formula	symmetry	system	functional	remark	result
WBa2O3F4	No. 9	vacancy on the F sublattice, Wyckoff position 4a (0.32, 0.46, 0.06)	r²SCAN with HSE06 band edges	further charges may be stable	transition level above valence band (+1/0) 4.23 eV; transition level below conduction band (+1/0) 1.06 eV
MgAl2S4	R-3m	Mg vacancy	r²SCAN+rVV10 with HSE06 band edges	further charges may be stable	transition level above valence band (+1/0) 0.49 eV; transition level below conduction band (+1/0) 2.49 eV; transition level above valence band (-1/-2) 1.39 eV; transition level below conduction band (-1/-2) 1.59 eV
ordered Hf0.5Zr0.5O2	No. 7	vacancy on the O sublattice neighboring F replacing O, ordered mixed crystal	PBE0	-	transition level above valence band (+3/+2) 4.01 eV; transition level above valence band (+2/+1) 4.06 eV; transition level above valence band (+1/0) 5.33 eV; transition level above valence band (0/-3) 5.48 eV
CuScHfSe4	Imma	Zr on Sc's site	DFT-HSE06	further charges may be stable	transition level above valence band (+1/0) 0.59 eV; transition level below conduction band (+1/0) 0.00 eV
SiAs4Se8	F-43m	Se on Si's site	r²SCAN+rVV10 with HSE06 band edges	-	transition level above valence band (0/-2) 0.66 eV; transition level below conduction band (0/-2) 0.37 eV
Bi6MgO8(SO4)2	C2	Li on Mg's site	DFT-HSE06	-	transition level above valence band (+1/0) 0.70 eV; transition level below conduction band (+1/0) 3.60 eV; transition level above valence band (0/-1) 0.73 eV; transition level below conduction band (0/-1) 3.57 eV
15R-ZnS	-	Zn-on-S antisite, Wyckoff position 3a (0, 0, 0.32)	r²SCAN with HSE06 band edges	further charges may be stable	transition level above valence band (-1/-2) 3.22 eV; transition level below conduction band (-1/-2) 0.20 eV
K2GeAs2	Ibam	Ge on As's site	r²SCAN+rVV10 with HSE06 band edges	-	transition level above valence band (0/-1) 0.95 eV; transition level below conduction band (0/-1) 0.63 eV
chalcopyrite AlLiTe2	-	Mg replacing Al	r²SCAN+rVV10 with HSE06 band edges	further charges may be stable	transition level above valence band (0/-1) 0.55 eV; transition level below conduction band (0/-1) 2.53 eV
Ga4CdAs4S	No. 160	Ga-on-Cd antisite	DFT-HSE06	-	transition level above valence band (+1/0) 1.24 eV; transition level below conduction band (+1/0) 0.00 eV
α-Cu2BaSe2	-	Ba-on-Cu antisite, Wyckoff site 4c, atomic coordinates 0.06, 0.25, 0.89	r²SCAN with HSE06 band edges	further charges may be stable	transition level above valence band (+1/0) 1.68 eV; transition level below conduction band (+1/0) 0.01 eV
InLaS3	No. 62	interstitial H	DD-RSH-CAM	-	transition level above valence band (+1/-1) 1.81 eV; transition level below conduction band (+1/-1) 0.15 eV
ordered Ga0.5Al0.5N	No. 156	interstitial N	r²SCAN with HSE06 band edges	-	transition level above valence band (+2/+1) 0.30 eV; transition level below conduction band (+2/+1) 3.92 eV; transition level above valence band (0/-1) 2.62 eV; transition level below conduction band (0/-1) 1.59 eV
ZrCa2O4	No. 55	interstitial Zr	r²SCAN with HSE06 band edges	further charges may be stable	transition level above valence band (+1/0) 4.84 eV; transition level below conduction band (+1/0) 0.63 eV
GaN	-	vacancy on the Ga sublattice neighboring C replacing Ga	DFT-HSE06	-	transition level above valence band (+2/+1) 0.50 eV; transition level below conduction band (+2/+1) 2.70 eV; transition level above valence band (+1/0) 0.84 eV; transition level below conduction band (+1/0) 2.36 eV; transition level above valence band (0/-1) 1.56 eV; transition level below conduction band (0/-1) 1.64 eV
Mg3BiN	Pm-3m	interstitial Mg	r²SCAN with HSE06 band edges	further charges may be stable	transition level above valence band (+2/+1) 1.25 eV; transition level below conduction band (+2/+1) 0.02 eV; transition level above valence band (+1/0) 1.26 eV; transition level below conduction band (+1/0) 0.00 eV